DFT results

Ti2NiSi2 (space group C2/m) | DFT-r2SCAN | modulus of rigidity: 80 GPa | Young's modulus (Y): 207 GPa
HfPtCo2Ni2 (space group Imm2), 1 + 1 superlattice | DFT-PBEsol | D_calc: 13.57 g/cc | ⟨dNN⟩: 2.470 Å | cell parameter a: 4.642 Å | b-axis length: 4.758 Å | lattice constant c: 6.745 Å | mean interatomic distance between nickel and its 6 nearest neighbouring atoms: 2.371 Å